DFT results

| crystal | method | result |
|---|---|---|
| Im-3m Ta(100) on P-3m1 La2O3(0001) | r2SCAN+rVV10 | minimum interfacial distance 2.04 Å; interface dipole 1.71 eV |
| Im-3m Li(100) on an I4_1md NbP(001) substrate | r2SCAN+rVV10 | minimum interfacial distance 2.44 Å |
| Pbcn Mo2C(101) on a P3_121 BaZnO2(10-10) substrate | r2SCAN+rVV10 | minimum interfacial distance 1.85 Å; interface dipole 0.34 eV |
| Fm-3m Rb2O(100) on a Fd-3m Si(111) substrate, fit 3 | r2SCAN+rVV10 | minimum interfacial distance 3.48 Å |
| P4mm BaTiO3(210) on Pnma SnSe(100) | r2SCAN+rVV10 | minimum interfacial distance 2.13 Å |
| P4/mmm MnPt(001) on a P4/nmm LaCuOS(001) substrate | r2SCAN+rVV10 | minimum interfacial distance 2.60 Å; interface dipole 0.84 eV |
| Fm-3m Th(111) on a P3_121 BaZnO2(0001) substrate | r2SCAN+rVV10 | minimum interfacial distance 2.15 Å; interface dipole 1.65 eV |
| Pm-3m TaIr3(100) on a Fm-3m GeTe(100) substrate | r2SCAN+rVV10 | minimum interfacial distance 2.41 Å; interface dipole 0.73 eV |